Calculated properties

DFT-r2SCAN predicts that the Zn 2p core level of Zn7MgO8 [No. 8] (reference: zinc, in space group 194) has a binding energy from the valence band top of 1019.85 eV, a binding energy shift of -1.95 eV, an initial state part of the shift of -4.04 eV and a screening part of the shift of 2.09 eV.
DFT-HSE06 predicts that the Si 2p3/2 core level of α-quartz SiO2 [P3221] has a binding energy from the valence band top of 98.83 eV.
DFT-r2SCAN gives the Ta 4f core level of lithiowodginite (Ta3LiO8) (reference: tantalum, in space group 229) a binding energy from the valence band top of 23.44 eV, a binding energy shift of 1.84 eV, an initial state part of the shift of -0.02 eV and a screening part of the shift of 1.86 eV.
DFT-r2SCAN gives the Ga 2p core level of Al3GaN4 [No. 8] (reference: gallium, in space group 64) a binding energy from the valence band top of 1115.26 eV, a binding energy shift of -1.14 eV, an initial state part of the shift of -2.75 eV and a screening part of the shift of 1.61 eV.
DFT-HSE06 gives the W 4f7/2 core level of AlWO4 [C2/m] a binding energy from the valence band top of 32.97 eV.
DFT-HSE06 gives the O 1s core level of wolframite-type ScNbO4 [P2/c] a binding energy from the valence band top of 526.19 eV.
DFT-HSE06 gives the As 3d5/2 core level of Ag3AsS4 [No. 31] a binding energy from the valence band top of 42.32 eV.
DFT-r2SCAN predicts that the Mg 2p core level of VMgO3 [No. 63] (reference: magnesium, in space group 194) has a binding energy from the valence band top of 50.01 eV, a binding energy shift of 0.51 eV, an initial state part of the shift of -1.71 eV and a screening part of the shift of 2.23 eV.